Computed values

1. P4_2/m PdS(110)/Pm-3m SrTiO3(110) heterointerface: r²SCAN+rVV10 with HSE06 band edges valence-band offset (film minus the substrate) 2.20 eV, conduction-band offset (film minus the substrate) -0.250 eV
2. I4/m CsAgO(101) on Cm B4C(010): r²SCAN+rVV10 with HSE06 band edges valence-band offset (film minus the substrate) -0.47 eV, conduction-band offset (film minus the substrate) -1.52 eV
3. Pnma SrSnO3(010)/P4/nmm BiOBr(001) heterointerface: r²SCAN+rVV10 with HSE06 band edges valence-band offset (film minus the substrate) 1.54 eV, conduction-band offset (film minus the substrate) 2.32 eV
4. Pnma BaH2(100)/F-43m ZnS(110) heterointerface: r²SCAN+rVV10 with HSE06 band edges valence-band offset (film minus the substrate) -0.568 eV, conduction-band offset (film minus the substrate) -0.0882 eV
5. Pnma SrZnO2(001) on C2/c BiO2(100): r²SCAN+rVV10 with HSE06 band edges valence-band offset (film minus the substrate) 1.09 eV, conduction-band offset (film minus the substrate) 2.63 eV
6. Ia-3 In2O3(110)/I-42d CuBS2(101) heterointerface: r²SCAN+rVV10 with HSE06 band edges valence-band offset (film minus the substrate) -1.79 eV, conduction-band offset (film minus the substrate) -1.92 eV
7. Fdd2 PtF4(010)/P4/nmm BaHBr(101) heterointerface: r²SCAN+rVV10 with HSE06 band edges valence-band offset (film minus the substrate) -2.32 eV, conduction-band offset (film minus the substrate) -3.10 eV
8. P3m1 CuScS2(11-20)/P4/nmm Bi2OS2(001) heterointerface: r²SCAN+rVV10 with HSE06 band edges valence-band offset (film minus the substrate) 0.254 eV, conduction-band offset (film minus the substrate) 1.16 eV
9. Pnma CaMnO3(100)/P2_1/m ZrS3(001) heterointerface: r²SCAN+rVV10 with HSE06 band edges valence-band offset (film minus the substrate) -0.664 eV, conduction-band offset (film minus the substrate) -0.720 eV
10. Fm-3m RbBr(100)/Pbca HfO2(001) heterointerface: r²SCAN+rVV10 with HSE06 band edges valence-band offset (film minus the substrate) 0.540 eV, conduction-band offset (film minus the substrate) -0.109 eV
11. Fm-3m GeTe(100) on F-43m BP(110): r²SCAN+rVV10 with HSE06 band edges valence-band offset (film minus the substrate) 0.813 eV, conduction-band offset (film minus the substrate) -0.856 eV
12. Pm-3m SrTiO3(110) on Fd-3m MgSc2S4(110), fit 2: r²SCAN+rVV10 with HSE06 band edges valence-band offset (film minus the substrate) -0.154 eV, conduction-band offset (film minus the substrate) 0.573 eV
13. F-43m AlP(110)/Fd-3m La2Hf2O7(110) heterointerface: r²SCAN+rVV10 with HSE06 band edges valence-band offset (film minus the substrate) 2.17 eV, conduction-band offset (film minus the substrate) -1.47 eV
14. P4_2/ncm AuI(001)/P2_12_12_1 Rb2S5(001) heterointerface: r²SCAN+rVV10 with HSE06 band edges valence-band offset (film minus the substrate) 0.03 eV, conduction-band offset (film minus the substrate) -0.62 eV
15. P2_1/c Ba2TiO4(10-1)/C2/m SrBi2O4(100) heterointerface: r²SCAN+rVV10 with HSE06 band edges valence-band offset (film minus the substrate) -0.70 eV, conduction-band offset (film minus the substrate) 1.53 eV
16. Fm-3m Rb2PtCl6(111)/Fd-3m Ge(111) heterointerface: r²SCAN+rVV10 with HSE06 band edges valence-band offset (film minus the substrate) -2.05 eV, conduction-band offset (film minus the substrate) 0.289 eV
17. Cmcm AgCuS(010)/Pmc2_1 InGaN2(100) [wurtzite (11-20)] heterointerface: r²SCAN+rVV10 with HSE06 band edges valence-band offset (film minus the substrate) 0.89 eV, conduction-band offset (film minus the substrate) 0.42 eV
18. I-42m Cu2WS4(001) on F-43m ZnSe(110), fit 2: r²SCAN+rVV10 with HSE06 band edges valence-band offset (film minus the substrate) -0.463 eV, conduction-band offset (film minus the substrate) -0.503 eV
19. R-3m KPrO2(0001) on P63/mmc GaS(0001): r²SCAN+rVV10 with HSE06 band edges (remark: 4f levels left out) valence-band offset (film minus the substrate) 1.37 eV, conduction-band offset (film minus the substrate) 4.12 eV
20. Pm-3m Mg3NF3(100)/Fd-3m Ge(110) heterointerface, fit 2: r²SCAN+rVV10 with HSE06 band edges valence-band offset (film minus the substrate) -3.06 eV, conduction-band offset (film minus the substrate) 1.75 eV
21. I4/mmm Dy2O2Te(101) on P-3m1 MgI2(0001): r²SCAN+rVV10 with HSE06 band edges (remark: 4f levels left out) valence-band offset (film minus the substrate) 3.67 eV, conduction-band offset (film minus the substrate) 1.20 eV
22. I-42d AgInSe2(101) on I-42d CdSnAs2(101), fit 2: r²SCAN+rVV10 (remark: this method missed its lab check) valence-band offset (film minus the substrate) -0.70 eV, conduction-band offset (film minus the substrate) -0.36 eV
23. Ia-3 Lu2O3(110)/P-43m Cu3TaSe4(110) heterointerface: r²SCAN+rVV10 with HSE06 band edges valence-band offset (film minus the substrate) -1.76 eV, conduction-band offset (film minus the substrate) 1.57 eV
24. Fd-3m C(111) on Fm-3m MgO(100): r²SCAN+rVV10 with HSE06 band edges valence-band offset (film minus the substrate) 2.06 eV, conduction-band offset (film minus the substrate) 0.67 eV